{"compound": "molybdenum tetraboride (MoB4)", "space_group": "P6_3/mmc", "expt.": "MoB4 (phase not stated): linear thermal expansion coefficient = 6.5 10⁻⁶/K", "method": "r²SCAN", "lowest ω_opt(Γ) (< 0 if imaginary) [cm^-1]": 133.2, "α_V/3 (300 K) [×10⁻⁶ K⁻¹]": 4.213, "macroscopic Grüneisen parameter at room temperature": 1.235, "constant-pressure heat capacity at room temperature [J/(mol K)]": 71.75, "entropy (298.15 K) [J/(mol K)]": 48.475}
{"compound": "amorphous Al56Nb44 oxide", "method": "r²SCAN+rVV10", "remark": "a learned potential made the glass", "vibrational entropy S_vib at room temperature [k_B per atom]": 1.94, "zero-point vibrational energy (ZPVE) [meV atom⁻¹]": 81.7}
{"compound": "TmCuW2O8", "space_group": "P2/c", "method": "r²SCAN", "S_vib at 50 K [J/(mol K)]": 28, "S_vib at 100 K [J/(mol K)]": 80, "S_vib at 200 K [J/(mol K)]": 180, "S_vib at 298 K [J/(mol K)]": 263, "S_vib at 600 K [J/(mol K)]": 440, "S_vib at 1000 K [J/(mol K)]": 586}
{"compound": "Co3Ni7", "space_group": "Amm2", "method": "r²SCAN", "E_hull [meV atom⁻¹]": 11, "E_coh per atom [eV per atom]": 4.68, "D(E_F) [per eV per atom]": 0.84, "unrenormalised electronic heat capacity coefficient [mJ/(mol K²)]": 19.8, "calculated density [g/cc]": 9.21}
{"compound": "MoMnAs", "system": "(110) film, about 8 Å thick (on the ordered crystal's own axes)", "method": "PBEsol+DMFT", "Sommerfeld coefficient γ [mJ/(mol K²)]": 14.394}
{"compound": "Zr6CuAs2", "system": "(10-10) thin film, approximately 13 Å thick, indexed in the ordered unit cell, with Hf on the outermost Zr sites", "method": "PBEsol+DMFT", "Sommerfeld coefficient γ [mJ/(mol K²)]": 15.642}
{"compound": "CsCl-type cobalt monosilicide (CoSi)", "space_group": "Pm-3m", "system": "uniaxial [001] strain of +1.6%", "expt.": "unstrained CoSi (P213): Sommerfeld coefficient = 1.3 mJ/(mol K²)", "method": "PBEsol+DMFT", "Sommerfeld coefficient γ [mJ/(mol K²)]": 7.086}
{"compound": "Cd2P3I", "space_group": "C2/c", "method": "r²SCAN", "S_vib at 50 K [J/(mol K)]": 36.6, "S_vib at 100 K [J/(mol K)]": 87.0, "S_vib at 200 K [J/(mol K)]": 160.8, "S_vib at 298 K [J/(mol K)]": 212.4, "S_vib at 600 K [J/(mol K)]": 311.4, "S_vib at 1000 K [J/(mol K)]": 386.4}